DFT results

formula, symmetry, method, result
ErPt2Si2, P4/nmm, r²SCAN, occupation n_5d per Er atom 2.2; barycentre of the filled part of the Er 5d band referenced to the Fermi energy -3.10 eV; occupation n_5d per Pt atom 8.9; barycentre of the filled part of the Pt 5d band referenced to the Fermi energy -4.71 eV; occupation n_3p per Si atom 2.9; barycentre of the filled part of the Si 3p band referenced to the Fermi energy -4.50 eV
GaAuSrBa, Amm2, r²SCAN, occupation n_5p per Ba atom 6.0; barycentre of the filled part of the Ba 5p band referenced to the Fermi energy -14.13 eV; occupation n_5d per Au atom 9.7; barycentre of the filled part of the Au 5d band referenced to the Fermi energy -4.73 eV; occupation n_4s per Ga atom 1.6; barycentre of the filled part of the Ga 4s band referenced to the Fermi energy -5.90 eV
Zn2RuSc, I4/mmm, r²SCAN, occupation n_3d per Sc atom 2.1; barycentre of the filled part of the Sc 3d band referenced to the Fermi energy -2.39 eV; occupation n_4d per Ru atom 7.8; barycentre of the filled part of the Ru 4d band referenced to the Fermi energy -2.04 eV; occupation n_3d per Zn atom 9.9; barycentre of the filled part of the Zn 3d band referenced to the Fermi energy -7.46 eV
K3Cr11S18, C2/m, r²SCAN, occupation n_3p per K atom 6.0; occupied K 3p band centre relative to the VBM -13.83 eV; occupation n_3d per Cr atom 4.7; occupied Cr 3d band centre relative to the VBM -2.19 eV; occupation n_3p per S atom 4.7; occupied S 3p band centre relative to the VBM -2.94 eV
V2CsI8, P-1, r²SCAN+U+rVV10, occupation n_5p per Cs atom 6.0; barycentre of the filled part of the Cs 5p band referenced to the Fermi energy -7.92 eV; occupation n_3d per V atom 3.6; barycentre of the filled part of the V 3d band referenced to the Fermi energy -1.90 eV; occupation n_5p per I atom 5.3; barycentre of the filled part of the I 5p band referenced to the Fermi energy -1.94 eV
In4YSrO8, R3m, r²SCAN, occupation n_4d per Y atom 1.1; barycentre of the filled part of the Y 4d band referenced to the Fermi energy -5.53 eV; occupation n_5s per In atom 0.7; barycentre of the filled part of the In 5s band referenced to the Fermi energy -6.81 eV; occupation n_5p per In atom 0.7; barycentre of the filled part of the In 5p band referenced to the Fermi energy -5.51 eV
La4GeSi, Pmmn, r²SCAN, occupation n_5d per La atom 2.2; barycentre of the filled part of the La 5d band referenced to the Fermi energy -1.59 eV; occupation n_4f per La atom 0.2; barycentre of the filled part of the La 4f band referenced to the Fermi energy -1.17 eV; occupation n_4s per Ge atom 1.4; barycentre of the filled part of the Ge 4s band referenced to the Fermi energy -7.96 eV
Al3Ga2Sc2, C2/m, r²SCAN, occupation n_3p per Al atom 2.2; barycentre of the filled part of the Al 3p band referenced to the Fermi energy -3.51 eV
Y2RhPd3Ge4, P-4m2, r²SCAN, occupation n_4s per Ge atom 1.4; barycentre of the filled part of the Ge 4s band referenced to the Fermi energy -9.16 eV; occupation n_4p per Ge atom 2.9; barycentre of the filled part of the Ge 4p band referenced to the Fermi energy -3.66 eV
Bi4Au3Pr3, I-43d, r²SCAN+rVV10, occupation n_6p per Bi atom 3.6; occupied Bi 6p band centre relative to the VBM -2.40 eV
Dy2SrS4, Pnma, r²SCAN, occupation n_5d per Dy atom 1.8; occupation n_3p per S atom 4.9; occupied S 3p band centre relative to the VBM -1.82 eV
Ag3MgSr2, Cm, r²SCAN, occupation n_4d per Ag atom 9.9; barycentre of the filled part of the Ag 4d band referenced to the Fermi energy -5.00 eV
GaAg4Ca, F-43m, r²SCAN, occupation n_4d per Ag atom 9.9; barycentre of the filled part of the Ag 4d band referenced to the Fermi energy -4.87 eV; occupation n_4s per Ga atom 1.6; barycentre of the filled part of the Ga 4s band referenced to the Fermi energy -5.60 eV; occupation n_4p per Ga atom 2.8; barycentre of the filled part of the Ga 4p band referenced to the Fermi energy -2.00 eV
Mg5ScY4, P4/mmm, r²SCAN, occupation n_4d per Y atom 2.5; barycentre of the filled part of the Y 4d band referenced to the Fermi energy -1.08 eV; occupation n_3d per Sc atom 2.0; barycentre of the filled part of the Sc 3d band referenced to the Fermi energy -0.88 eV
inverse Heusler GaMnFe2, -, r²SCAN, occupation n_4p per Ga atom 2.9; barycentre of the filled part of the Ga 4p band referenced to the Fermi energy -3.67 eV
Cs2Al2O(AsO4)2, P-1, r²SCAN, occupation n_4p per As atom 1.2; occupied As 4p band centre relative to the VBM -4.51 eV; occupation n_2p per O atom 5.1; occupied O 2p band centre relative to the VBM -2.01 eV
PdNd4O7, P-1, r²SCAN, occupation n_5d per Nd atom 1.3; occupied Nd 5d band centre relative to the VBM -2.48 eV; occupation n_4d per Pd atom 8.6; occupied Pd 4d band centre relative to the VBM -2.22 eV; occupation n_2p per O atom 4.9; occupied O 2p band centre relative to the VBM -2.04 eV
CoC2N4H2 (cobalt hydrogencyanamide), Pnnm, r²SCAN, occupation n_3d per Co atom 7.3; occupied Co 3d band centre relative to the VBM -2.27 eV; occupation n_2p per C atom 2.0; occupied C 2p band centre relative to the VBM -5.77 eV; occupation n_2p per N atom 4.0; occupied N 2p band centre relative to the VBM -5.29 eV
Ce2NSBr2, Pmc21, r²SCAN+rVV10, occupation n_3p per S atom 4.5; occupied S 3p band centre relative to the VBM -3.49 eV; occupation n_4p per Br atom 5.3; occupied Br 4p band centre relative to the VBM -3.32 eV
Au7Cu3, C2/m, r²SCAN, occupation n_3d per Cu atom 9.8; barycentre of the filled part of the Cu 3d band referenced to the Fermi energy -2.35 eV; occupation n_5d per Au atom 9.8; barycentre of the filled part of the Au 5d band referenced to the Fermi energy -4.62 eV
Ga3ZnNb12, Pmmm, r²SCAN, occupation n_4d per Nb atom 4.3; barycentre of the filled part of the Nb 4d band referenced to the Fermi energy -1.92 eV; occupation n_3d per Zn atom 9.9; barycentre of the filled part of the Zn 3d band referenced to the Fermi energy -7.12 eV; occupation n_4s per Ga atom 1.0; barycentre of the filled part of the Ga 4s band referenced to the Fermi energy -7.11 eV
Zn11CoMg, C2/m, r²SCAN, occupation n_3d per Co atom 8.3; barycentre of the filled part of the Co 3d band referenced to the Fermi energy -1.57 eV; occupation n_3d per Zn atom 10; barycentre of the filled part of the Zn 3d band referenced to the Fermi energy -7.91 eV
Rb4K2BiSb, P-6m2, r²SCAN+rVV10, occupation n_4p per Rb atom 6.0; occupied Rb 4p band centre relative to the VBM -12.28 eV; occupation n_3p per K atom 6.0; occupied K 3p band centre relative to the VBM -14.78 eV; occupation n_6s per Bi atom 1.8; occupied Bi 6s band centre relative to the VBM -8.95 eV
Ni4Ti3Sb4, I-42m, r²SCAN, occupation n_5p per Sb atom 3.8; occupied Sb 5p band centre relative to the VBM -3.22 eV
CuCa4, C2/m, r²SCAN, occupation n_3d per Cu atom 9.9; barycentre of the filled part of the Cu 3d band referenced to the Fermi energy -2.96 eV
Co2P5O16, P2/c, r²SCAN+U, occupation n_3d per Co atom 7.0; occupied Co 3d band centre relative to the VBM -2.62 eV; occupation n_3p per P atom 1.1; occupied P 3p band centre relative to the VBM -5.79 eV; occupation n_2p per O atom 5.0; occupied O 2p band centre relative to the VBM -3.24 eV
double perovskite SmNaCs2Cl6, -, r²SCAN+rVV10, occupation n_5p per Cs atom 6.0; occupied Cs 5p band centre relative to the VBM -5.85 eV; occupation n_5d per Sm atom 1.7; occupation n_3p per Cl atom 5.6; occupied Cl 3p band centre relative to the VBM -0.92 eV
Ni2Y2Ge3, Cmcm, r²SCAN, occupation n_4p per Ge atom 3.0; barycentre of the filled part of the Ge 4p band referenced to the Fermi energy -3.29 eV
Rh3MgB2, P6/mmm, r²SCAN, occupation n_4d per Rh atom 8.3; barycentre of the filled part of the Rh 4d band referenced to the Fermi energy -3.28 eV; occupation n_2p per B atom 2.4; barycentre of the filled part of the B 2p band referenced to the Fermi energy -4.68 eV
SnNb3Se6, P6322, r²SCAN, occupation n_5s per Sn atom 1.9; barycentre of the filled part of the Sn 5s band referenced to the Fermi energy -6.13 eV; occupation n_5p per Sn atom 1.7; occupation n_4d per Nb atom 4.2; barycentre of the filled part of the Nb 4d band referenced to the Fermi energy -2.58 eV; occupation n_4p per Se atom 4.4
InBrCl2, P-1, r²SCAN+rVV10, occupation n_5s per In atom 0.8; occupied In 5s band centre relative to the VBM -5.61 eV; occupation n_5p per In atom 1.4; occupation n_4p per Br atom 5.3; occupied Br 4p band centre relative to the VBM -1.01 eV; occupation n_3p per Cl atom 5.4
HfNb2As, Cmcm, r²SCAN, occupation n_4p per As atom 3.6; barycentre of the filled part of the As 4p band referenced to the Fermi energy -4.64 eV